{"formula": "TaMnFeGe", "sg": "#216", "case": "negative charge carriers (e⁻)", "xc": "r2SCAN with spin–orbit coupling", "remark": "The undoped crystal's own electrons and holes change the coefficient by 10 μV/K or more up to 10¹⁹ per cm³ at 600 K and up to 10²⁰ at 900 K, and the second set's often at heavier doping and lower temperature too. Those values, of which some even have their sign reversed, hang on the gap, and on giving electrons and holes the same relaxation time. HSE06 gives these bands a gap of 1.21 eV", "Seebeck coefficient at 300 K (doping 1e+18 per cm³) [μV/K]": -505, "Seebeck coefficient at 300 K (doping 1e+19 per cm³) [μV/K]": -311, "Seebeck coefficient at 300 K (doping 1e+20 per cm³) [μV/K]": -153, "Seebeck coefficient at 300 K (doping 1e+21 per cm³) [μV/K]": -109}
{"formula": "HoH3", "sg": "P-3c1", "case": "holes", "xc": "DFT-HSE06", "Seebeck coefficient at 300 K (doping 1e+18 per cm³) [μV/K]": 330, "Seebeck coefficient at 300 K (doping 1e+19 per cm³) [μV/K]": 167, "Seebeck coefficient at 300 K (doping 1e+20 per cm³) [μV/K]": 46}
{"formula": "c-Zr3N4", "sg": "I-43d", "case": "electrons", "xc": "r2SCAN with spin–orbit coupling", "remark": "The undoped crystal's own electrons and holes change the coefficient by 10 μV/K or more up to 10¹⁸ per cm³ at 900 K, and the second set's often at heavier doping and lower temperature too. Those values hang on the gap, and on giving electrons and holes the same relaxation time. r2SCAN usually makes a gap too narrow. HSE06 gives these bands a gap of 1.53 eV", "Seebeck coefficient at 300 K (doping 1e+18 per cm³) [μV/K]": -440, "Seebeck coefficient at 300 K (doping 1e+19 per cm³) [μV/K]": -246, "Seebeck coefficient at 300 K (doping 1e+20 per cm³) [μV/K]": -89, "Seebeck coefficient at 300 K (doping 1e+21 per cm³) [μV/K]": -23}
{"formula": "Y2ZnO4", "sg": "#12", "case": "hole-type charge carriers", "xc": "r2SCAN with spin–orbit coupling", "Seebeck coefficient at 300 K (doping 1e+18 per cm³) [μV/K]": 600, "Seebeck coefficient at 300 K (doping 1e+19 per cm³) [μV/K]": 402, "Seebeck coefficient at 300 K (doping 1e+20 per cm³) [μV/K]": 210, "Seebeck coefficient at 300 K (doping 1e+21 per cm³) [μV/K]": 58}